DFT results

With r2SCAN, we obtain for monoclinic calcium monofluorophosphate in P2₁/m an energy above competing phases of 47 meV/atom.
With r2SCAN+rVV10, we obtain for tetragonal MoHfTe in P4/nmm an energy above competing phases of 151 meV/atom and a states at Fermi level of 0.26 per eV per atom.